DFT results

CmAtO₅ (C2/c) was studied in r2SCAN meta-GGA, where its net magnetisation equals 0.00 μB per formula unit.